Calculated properties

Formula & Symmetry & Functional & Result \\
\hline
Li2MgTiO4 & Imm2 & r2SCAN+U & volume of the unit cell 142.2 Å³; number of atoms in the cell 16; volume per atom 8.890 Å³ \\
fluorite-type Al2Cu & Fm-3m & BEEF-vdW & conventional cell volume (Z = 4) 195.0 Å³ \\
Co5Ge3 & C2/c & r2SCAN meta-GGA & conventional cell volume 388.5 Å³; number of atoms in the cell 32 \\
KO9RbSi4 & R3 & r2SCAN meta-GGA & cell volume (hexagonal axes) 2349 Å³; number of formula units Z 9; volume per atom 17.40 Å³ \\
alpha-quartz BeF2 & P3121 & PET-OMat-S (machine-learned potential) & unit cell volume 107.0 Å³; number of formula units Z 3; volume per atom 11.89 Å³ \\
ordered K0.5Rb0.5YCdAs2 & Cm & DFT (PBEsol) & unit cell volume 527.4 Å³; number of atoms in the cell 20 \\
AlGeTh & I41md & r2SCAN meta-GGA & volume of the unit cell (12 atoms) 270.0 Å³ \\
Br4Se4TiZr & C2 & r2SCAN+D3(BJ) & cell volume V 531.0 Å³; number of formula units Z 2 \\
BaMg5Bi4 & P-3m1 & r2SCAN+rVV10 & cell volume (Z = 1) 306.5 Å³ \\
Al4As3InSb2 & R3m & DFT (PBEsol) & unit cell volume (hexagonal axes) 793.8 Å³; number of formula units Z 3 \\
w-AsB & - & DFT (PBEsol) & unit-cell volume 54.55 Å³; number of formula units Z 2 \\
NiPd2 & P-3m1 & r2SCAN meta-GGA & unit-cell volume (Z = 1) 41.49 Å³ \\